PBEsol gives Ca2HfN4Nb (P2/m, #10) a volume of the conventional unit cell of 97.98 Å³ and a number of atoms in the cell of 8.